{"compound": "tetragonal NbOCl₃ (niobium oxide trichloride)", "space_group": "P4₂/mnm", "method": "r2SCAN and r2SCAN+rVV10", "remark": "has imaginary modes", "clamped-ion dielectric permittivity ε(∞)": 4.24, "real part of the refractive index": 2.06, "linear birefringence": 0.296, "below-gap reflectance": 0.120, "electronic polarizability [Å³ per formula unit]": 14.0, "maximum polar LO phonon wavenumber [cm^-1]": 809}
{"compound": "monoclinic IrSb₂", "space_group": "P2₁/c", "system": "point defect O_Sb, Wyckoff position 4e at (0.16, 0.64, 0.32)", "method": "r2SCAN with HSE06 band edges", "ZPL (h⁺ capture at q = 0) [eV]": 0.47, "structural relaxation energy after a defect of charge 0 captures a hole [eV]": 0.09, "E_em (radiative h⁺ capture, initial charge 0) [eV]": 0.38, "emission FWHM at 300 K for hole capture in charge state 0 [eV]": 0.16}